Compound	Symmetry	System	Functional	Result
SrCaRu4As4	Cmmm	-	r²SCAN	density 7.30 g/cm³; energy above competing phases 11 meV/atom; cohesive energy 4.80 eV/atom; states at Fermi level 0.31 per eV per atom
Sc2BeHg	Fm-3m	-	GGA-PBEsol	density 6.68 g/cm³; states at Fermi level 0.90 per eV per atom
In6UO12	R-3	temperature: 300	Boltzmann equation in PET-OMat, on a structure that the potential relaxed and DFT didn't	share of the lattice thermal conductivity that is tunnelling between modes at 300 K by the Boltzmann equation in a learned potential 13 %; share of the heat-carrying phonons' scattering that is by four-phonon collisions at 300 K by the Boltzmann equation in a learned potential 4 %; free path beyond which half of the heat is carried at 300 K by the Boltzmann equation in a learned potential 31.5 nm
Cs2LiGaF6	P-3m1	-	r²SCAN	electronic permittivity 2.18; lowest optical vibration at Γ 47 cm⁻¹; highest vibration at Γ, with the longitudinal shift 574 cm⁻¹; mean frequency of the polar vibrations 69 cm⁻¹